DFT (r2SCAN) run on tetragonal intermetallic NiCu2Zn3 [#123] finished: cell volume = 72.99 Å³, number of formula units Z = 1, volume per atom = 12.16 Å³
DFT (r2SCAN) run on trigonal Bi1 Nb2 S4 Sb1 [#164] finished: unit-cell volume (8 atoms) = 172.8 Å³, volume per atom = 21.59 Å³
DFT (PBEsol) run on cubic intermetallic CaPb3 [#221] finished: cell volume V = 114.6 Å³, number of atoms in the cell = 4
DFT (LDA) run on tetragonal tantalum niobium carbide (TaNbC2) [#123] finished: unit cell volume = 42.98 Å³, number of formula units Z = 1
SevenNet-0 (machine-learned potential) run on orthorhombic Ge1 Si1 Ti1 [#22] finished: unit cell volume = 363.8 Å³, number of formula units Z = 8, volume per atom = 15.16 Å³
DFT (PBEsol) run on hexagonal strontium copper arsenide (SrCuAs) [#187] finished: cell volume V = 65.37 Å³, number of formula units Z = 1
DFT (r2SCAN) run on tetragonal cesium tantalum arsenide (CsTaAs2) [#122] finished: cell volume V (Z = 4) = 609.7 Å³
vdW-DF3-opt1 run on hexagonal C1 Si1 Ti2 [#194] finished: volume of the unit cell = 101.7 Å³, number of formula units Z = 2
r2SCAN+rVV10 run on triclinic lanthanum tin selenide (La12Sn5Se28) [#1] finished: unit-cell volume (Z = 1) = 1256 Å³
HISS run on hexagonal intermetallic Sc2Y [#191] finished: unit cell volume (3 atoms) = 84.33 Å³, volume per atom = 28.11 Å³
hybrid DFT (HSE06) run on LaPdZnSi2 [I-4m2] finished: volume of the unit cell = 181.8 Å³, number of formula units Z = 2, volume per atom = 18.18 Å³
DFT (PBEsol) run on orthorhombic strontium gallium germanide (Sr2Ga3Ge) [#25] finished: unit cell volume = 147.1 Å³, number of formula units Z = 1
DFT (r2SCAN) run on WMoPt4 [P4/mmm] finished: cell volume = 91.62 Å³, number of formula units Z = 1
DFT (r2SCAN) run on triclinic intermetallic MnPd7Au4 [#2] finished: cell volume V (12 atoms) = 189.4 Å³
DFT (r2SCAN) run on monoclinic intermetallic La3SmNi4 [#6] finished: unit-cell volume = 176.9 Å³, number of formula units Z = 1
DFT (PBE) run on monoclinic cobalt hafnium zirconium silicide (Co4HfZrSi4) [#12] finished: volume of the unit cell = 270.4 Å³, number of formula units Z = 2